formula, symmetry, method, remark, result
O6 Ru1 Ta1 Ti1, P42nm, r2SCAN, another spin order may be lower, total spin moment per formula unit 1.00 μB
Sb3Br2F16, C2/c, r2SCAN+rVV10, -, total magnetic moment per formula unit 1.00 μB
K4 O5 S1, Cmc21, r2SCAN+rVV10, -, total spin moment 0.00 μB/formula unit
Co1 Nb2, I4/mcm, r2SCAN, -, net magnetic moment 0.00 μB per formula unit